Computed values

r²SCAN with HSE06 band edges predicts that nitrogen replacing oxygen in orthorhombic-I ZrO₂ (8c site (0.0, 0.02, 0.74)) (remark: further charges may be stable) has an E_ZPL (electron capture, initial charge 0) of 3.68 eV, a reorganization energy for electron capture by the q = 0 defect of 1.19 eV, an average phonon energy ⟨ħω⟩ for electron trapping at a defect of charge 0 of 57 meV, a lower bound on the Huang–Rhys factor S for electron capture in charge state 0 of 20.9 and a peak emission energy E_em for electron capture at charge 0 (if radiative) of 2.49 eV. r²SCAN with HSE06 band edges gives interstitial Al in T2-MgAl2C2 (space group P-3m1) (remark: further charges may be stable) a ZPL energy for hole capture by the +2 charge state of 1.28 eV, a structural relaxation energy after a defect of charge +2 captures a hole of 0.72 eV, a mean phonon energy of the q → q + 1 hole-capture transition with q = +2 of 49 meV, a classical energy barrier for hole capture by multiphonon emission at charge +2 of 0.11 eV, a luminescence band maximum for radiative capture of a hole by the defect with charge +2 of 0.56 eV and a PL FWHM (300 K, hole capture, initial charge +2) of 0.52 eV. r²SCAN with HSE06 band edges predicts that an oxygen interstitial in Ruddlesden-Popper Ba₂SnO₄ (space group I4/mmm) (remark: further charges may be stable) has a ZPL energy for hole capture by the -2 charge state of 2.67 eV, a structural relaxation energy after a defect of charge -2 captures a hole of 0.97 eV, a mean phonon energy of the q → q + 1 hole-capture transition with q = -2 of 30 meV, a S (Huang–Rhys, lower bound) for h⁺ capture at q = -2 of 32.1, a classical energy barrier for hole capture by multiphonon emission at charge -2 of 0.75 eV and a luminescence band maximum for radiative capture of a hole by the defect with charge -2 of 1.70 eV. r²SCAN with HSE06 band edges gives an indium monovacancy in YInO₃ (space group P6₃cm) an E_ZPL (electron capture, initial charge -2) of 1.30 eV, a reorganization energy for electron capture by the q = -2 defect of 1.04 eV, an average phonon energy ⟨ħω⟩ for electron trapping at a defect of charge -2 of 45 meV, a lower bound on the Huang–Rhys factor S for electron capture in charge state -2 of 23.1 and a classical barrier for nonradiative electron capture in the -2 charge state of 0.02 eV. r²SCAN+rVV10 with HSE06 band edges predicts that a chlorine monovacancy in ICl₃ (space group P2₁/c) (reduced coordinates (0.29, 0.08, 0.32), position 4e) has a ZPL energy for hole capture by the -1 charge state of 1.57 eV, a structural relaxation energy after a defect of charge -1 captures a hole of 0.47 eV, a mean phonon energy of the q → q + 1 hole-capture transition with q = -1 of 17 meV, a S (Huang–Rhys, lower bound) for h⁺ capture at q = -1 of 27.3, a classical energy barrier for hole capture by multiphonon emission at charge -1 of 0.65 eV and a luminescence band maximum for radiative capture of a hole by the defect with charge -1 of 1.10 eV. r²SCAN+rVV10 with HSE06 band edges predicts that phosphorus replacing selenium in CsGaSe₃ (space group P2₁/c) (reduced coordinates (0.05, 0.68, 0.86), position 4e) has an E_ZPL (electron capture, initial charge 0) of 1.89 eV, a reorganization energy for electron capture by the q = 0 defect of 1.18 eV, an average phonon energy ⟨ħω⟩ for electron trapping at a defect of charge 0 of 14 meV, a lower bound on the Huang–Rhys factor S for electron capture in charge state 0 of 82.3, a classical barrier for nonradiative electron capture in the 0 charge state of 0.11 eV and a peak emission energy E_em for electron capture at charge 0 (if radiative) of 0.71 eV. r²SCAN with HSE06 band edges predicts that Mn on Cu's site in CuPN2 (space group I-42d) has a ZPL energy for hole capture by the 0 charge state of 2.97 eV, a structural relaxation energy after a defect of charge 0 captures a hole of 0.51 eV, a mean phonon energy of the q → q + 1 hole-capture transition with q = 0 of 76 meV and a luminescence band maximum for radiative capture of a hole by the defect with charge 0 of 2.46 eV. r²SCAN+rVV10 with HSE06 band edges predicts that oxygen replacing antimony in GaAl₃Sb₄ (space group P-43m) (remark: further charges may be stable) has an E_ZPL (electron capture, initial charge 0) of 0.58 eV, a reorganization energy for electron capture by the q = 0 defect of 0.55 eV, an average phonon energy ⟨ħω⟩ for electron trapping at a defect of charge 0 of 15 meV, a lower bound on the Huang–Rhys factor S for electron capture in charge state 0 of 36.5 and a classical barrier for nonradiative electron capture in the 0 charge state of 0.00 eV. DD-RSH-CAM predicts that the aluminum interstitial in 2H-MoS₂ (remark: further charges may be stable) has an E_ZPL (electron capture, initial charge +2) of 1.06 eV, a reorganization energy for electron capture by the q = +2 defect of 0.03 eV, a peak emission energy E_em for electron capture at charge +2 (if radiative) of 1.03 eV and an emission FWHM at 300 K for electron capture in charge state +2 of 0.09 eV. r²SCAN with HSE06 band edges predicts that cerium replacing lithium in alpha-Li₃BO₃ (reduced coordinates (0.01, 0.23, 0.48), position 4e) (remark: further charges may be stable) has a ZPL energy for hole capture by the +1 charge state of 4.64 eV, a structural relaxation energy after a defect of charge +1 captures a hole of 1.35 eV, a mean phonon energy of the q → q + 1 hole-capture transition with q = +1 of 94 meV, a S (Huang–Rhys, lower bound) for h⁺ capture at q = +1 of 14.4, a classical energy barrier for hole capture by multiphonon emission at charge +1 of 1.99 eV and a luminescence band maximum for radiative capture of a hole by the defect with charge +1 of 3.28 eV. r²SCAN+rVV10 with HSE06 band edges predicts that a rhenium monovacancy in TlRe₃Se₄Cl₂ (space group P-1) (2i Wyckoff site with reduced coordinates (0.28, 0.42, 0.02)) has a ZPL energy for hole capture by the -2 charge state of 1.59 eV, a structural relaxation energy after a defect of charge -2 captures a hole of 0.29 eV, a mean phonon energy of the q → q + 1 hole-capture transition with q = -2 of 17 meV, a S (Huang–Rhys, lower bound) for h⁺ capture at q = -2 of 16.5, a classical energy barrier for hole capture by multiphonon emission at charge -2 of 1.48 eV and a luminescence band maximum for radiative capture of a hole by the defect with charge -2 of 1.30 eV. r²SCAN with HSE06 band edges gives tantalum replacing gallium in β-Ga₂O₃ (space group C2/m) (4i Wyckoff site with reduced coordinates (0.34, 0, 0.19)) (remark: further charges may be stable) a ZPL energy for hole capture by the +1 charge state of 3.27 eV, a structural relaxation energy after a defect of charge +1 captures a hole of 0.96 eV, a mean phonon energy of the q → q + 1 hole-capture transition with q = +1 of 75 meV, a S (Huang–Rhys, lower bound) for h⁺ capture at q = +1 of 12.8, a classical energy barrier for hole capture by multiphonon emission at charge +1 of 1.39 eV and a luminescence band maximum for radiative capture of a hole by the defect with charge +1 of 2.31 eV.